PET-OMat-S (machine-learned potential) run on Mg7Ba6 (space group R-3m), V_Ba^{×} center (15-fold site), supercell of 26 atoms, under magnesium-rich conditions finished: defect formation enthalpy ΔH_f = 0.7 eV
MACE-MPA-0 (machine-learned potential) run on HfRu2FeC (space group P4/mmm), neutral N interstitial, 30-atom cell, from the pure elements finished: defect formation enthalpy ΔH_f = 0.2 eV
DFT (PBEsol) run on In5GaN5Sb (space group P3m1), neutral N vacancy (site 4 of 5), 36-atom cell, from the pure elements finished: defect formation enthalpy ΔH_f = 1.6 eV
DFT (PBEsol) run on Al3Co (space group P-3m1), V_Al^{×} center (12-fold site), supercell of 36 atoms, under aluminum-rich conditions finished: defect formation enthalpy ΔH_f = 0.8 eV
DFT (r2SCAN) run on GaSc2Ge (space group Amm2), V_Ga^{×} center, under gallium-rich conditions finished: defect formation enthalpy ΔH_f = 2.2 eV
r²SCAN+D3(BJ)-ATM run on AlSr2GeAs (space group P-1), V_Al^{×} center, 30-atom cell, μ_i = μ_i(pure element) (remark: doubtful: it includes the strain energy of another functional's geometry) finished: defect formation enthalpy ΔH_f = 1.5 eV
DFT (PBEsol) run on Al3Pt12Nb (space group P4/mmm), V_Al^{×} center (site 2 of 2), 32-atom cell, μ_i = μ_i(pure element) finished: defect formation enthalpy ΔH_f = 3.6 eV
hybrid DFT (HSE06) run on Mg2La3Ga9 (space group C2/m), neutral La-on-Ga antisite (12-fold site), 28-atom cell, from the pure elements (remark: doubtful: it includes the strain energy of another functional's geometry) finished: defect formation enthalpy ΔH_f = 1.3 eV
hybrid DFT (HSE06) run on Tm2Si2O7 (space group C2/m), V_O^{×} center, under oxygen-rich conditions finished: defect formation enthalpy ΔH_f = 5.8 eV
r²SCANh run on NiRb2As2 (space group Cmcm), V_Ni^{×} center, under nickel-rich conditions finished: defect formation enthalpy ΔH_f = 1.1 eV
DFT (LDA) run on GeSi3C (space group R-3m), neutral C-on-Ge antisite, 40-atom cell, from the pure elements (remark: doubtful: it includes the strain energy of another functional's geometry) finished: defect formation enthalpy ΔH_f = 4.4 eV
DFT (r2SCAN) run on Ag6SiO8Se (space group I41/amd), V_Se^{×} center, under selenium-rich conditions finished: defect formation enthalpy ΔH_f = 5.3 eV